Calculations on the Ni3Se2 (10-11)/TaP (001) interface with r²SCAN+rVV10 yield a shortest interatomic distance across the interface of 2.44 Å.
With SevenNet-l3i5 (machine-learned potential), we obtain for CuTa2O6 (space group No. 136) a mean atomic volume of 11.7 Å3/atom.
With r²SCAN+U, we obtain for CoVO4 (space group No. 63) (temp. 600 K) a median mean free path of heat-carrying phonons of 36 nm, a median group speed of heat-conducting phonon modes of 3.8 km/s and a median lifetime of the phonons responsible for heat conduction of 8.4 ps.
With rVV10, we obtain for Ta4NbSe10 (space group No. 8) a mean atomic volume of 22.9 Å3/atom.
Calculations on Ca3Rh2H12 (space group P-3m1) with r²SCAN + SOC yield a r2SCAN Eg w/ SOC of 3.12 eV.
With DFT (PBEsol), we obtain for NaCaSb (space group No. 216) an E_f of -0.76 eV per atom.
With HSE06 hybrid DFT, we obtain for Hg2InAlI4 (space group No. 1) (biaxially strained by +1.5% in the (001) plane) a computed bandgap energy of 2.62 eV.
With r²SCAN+rVV10, we obtain for In2O3 (01−12) (corundum type) with an Os (0001) overlayer (remark: this method failed a lab check: a work of adhesion's change between two substrates) a W_sep of 2.29 J/m^2, an effective work of adhesion min(W_sep, 2γ_metal) of 2.29 J/m^2 and a θc of 112 °.
Calculations on Be2SnSiP4 (space group No. 82) (temp. 300 K) with r2SCAN meta-GGA yield a lattice heat conductivity of 43 W/m-K, a lattice thermal conductivity without isotope scattering of 48 W/m-K, a κph with boundary scattering for 100 nm grains of 12 W/m-K, a phonon thermal diffusivity of 24 mm²/s, a constant-volume volumetric heat capacity ρc_v of 1.79 MJ/(m³ K) and a heat-capacity-weighted relative anharmonic linewidth (% of phonon frequency) of 0.31.
With r2SCAN meta-GGA, we obtain for Ba3Ga2NbO9 (space group No. 164) a mean atomic volume of 13.0 Å3/atom.
With r²SCAN+U+rVV10 and HSE06, we obtain for MoOF (space group No. 156) a stiffness matrix element C11 of 293 GPa, a stiffness matrix element C12 of 76.7 GPa, a stiffness matrix element C13 of 33.8 GPa, a stiffness matrix element C33 of 41.6 GPa, a stiffness matrix element C44 of 20.5 GPa and a stiffness matrix element C14 of -14.6 GPa.
With r²SCAN+U+rVV10, we obtain for MgMn3Br8 (space group No. 166) a convex hull distance ΔE_hull of 0.0 meV atom⁻¹ and a mass per unit volume of 4.27 g/cm^3.
With r2SCAN meta-GGA, we obtain for Ba2GaSn2 (space group No. 12) a Re(ε) at 633 nm of 10 and an ε″(633 nm) of 19.
With r²SCAN+rVV10, we obtain for the MgH2 (110)/SnS2 (0001) interface a W_sep of 0.215 J/m^2, a shortest interatomic distance across the interface of 2.63 Å and an interface dipole potential of -0.00758 eV.
With r2SCAN meta-GGA, we obtain for RbBa2OsO5 (space group No. 71) an average spin moment per Os atom including induced moments of 2.64 μB.
Calculations on Ba5OSe4 (space group No. 71) with r2SCAN meta-GGA yield a lowest optical phonon frequency at Γ (imaginary shown as negative) of -120.7 cm^-1, an orientationally averaged electronic relative permittivity εr,∞ of 4.730 and a static refractive index n(0) averaged over directions of 2.175.
With r²SCAN+rVV10, we obtain for RbTlPuSe3 (space group No. 11) an average Bader volume of Rb of 28.9 Å^3, an average Bader volume of Tl of 32.5 Å^3, an average Bader volume of Pu of 20.6 Å^3 and an average Bader volume of Se of 36.0 Å^3.
Calculations on the Ru (0001)/CaZn2P2 (0001) interface with r²SCAN+rVV10 (remark: this method failed a lab check: work of separation) yield a W_sep of 2.29 J/m^2.
With GW (G0W0@r²SCAN), we obtain for MgZn2Se3 (space group No. 186) a computed direct gap Eg,dir of 2.993 eV.
Calculations on NbCr3CN3 (space group No. 156) with DFT (PBEsol) yield a mean atomic volume of 8.7 Å3/atom.
With DFT-LDA, we obtain for Sr3Cd2P4 (space group No. 12) a mean atomic volume of 23.2 Å3/atom.
With r2SCAN meta-GGA, we obtain for NaSr3RuO6 (space group No. 167) (temp. 600 K) an upper cut-off frequency enclosing 50% of the integrated spectral thermal conductivity κ(ω) of 64 cm^-1 and an upper cut-off frequency enclosing 90% of the integrated spectral thermal conductivity κ(ω) of 173 cm^-1.
With r²SCAN+SOC, we obtain for the ScPtGaAl(110) surface (space group No. 36) (11.5 Å thick film) an average DOS within approximately ±0.2 eV of the Fermi level of 0.492 states/eV per atom.
With r2SCAN meta-GGA, we obtain for Nb2Rh9Ga (space group No. 123) a color coordinate L* of 83, a CIE 1976 a* coordinate of 3, a colour coordinate b* of -4 and a CIE 1976 a,b chroma of 5.
With r²SCAN+U+rVV10, we obtain for CuBeO2 (space group No. 131) a maximum altermagnetic spin splitting of 0.87 eV, an average AM spin splitting of 0.244 eV and an altermagnetic (AM) stabilisation energy ΔE = min(E_non-AM) − min(EAM) of 2.5 meV per magnetic atom.
Calculations on CuAuO2 (space group No. 98) with r2SCAN meta-GGA yield a number of 3d electrons per copper atom in filled states of 9.4, a Cu 3d-band center vs. EF (occupied states) of -2.72 eV, a number of 5d electrons per gold atom in filled states of 9.1, an Au 5d-band center vs. EF (occupied states) of -4.88 eV, a number of 2p electrons per oxygen atom in filled states of 5.0 and an O 2p-band center vs. EF (occupied states) of -5.55 eV.
Calculations on Sr2AgZn4Sn3 (space group P-4m2) with r2SCAN meta-GGA yield a color coordinate L* of 79, a CIE 1976 a* coordinate of -1, a colour coordinate b* of -1 and a CIE 1976 a,b chroma of 1.
Calculations on YPt3Si2 (space group C2/m) with r2SCAN meta-GGA yield a DOS(EF) (with SOC) of 0.46 per eV per atom and an E_coh (SOC) of 5.89 eV per atom.
Calculations on an antimony-on-zirconium substitution (Sb_Zr) in m-ZrO2 with r²SCAN with HSE06 band edges yield a zero-phonon line energy E_ZPL for capture of a hole by the defect with charge -1 of 2.92 eV, a relaxation energy E_rel (hole capture, initial charge -1) of 0.94 eV, a mean phonon energy ħω for hole capture at q = -1 of 64 meV, a lower bound to the Huang-Rhys S factor for hole capture at a centre in charge state -1 of 14.6, a classical barrier for nonradiative hole capture in charge state -1 of 1.05 eV and an emission peak energy for radiative hole capture in charge state -1 of 1.98 eV.
Calculations on 2H-MoS2 with HSE06 + SOC yield an intrinsic Seebeck coefficient at 900 K of -58 uV/K.
Calculations on BeB2O4 (space group No. 82) (temperature: 300) with r2SCAN meta-GGA yield a lattice thermal conductivity along [001] at 300 K obtained by solving the BTE with r2SCAN force constants of 175.13 W/m-K.
Calculations on LaIr2In5 (space group No. 71) with r2SCAN meta-GGA yield a mean atomic volume of 22.6 Å3/atom.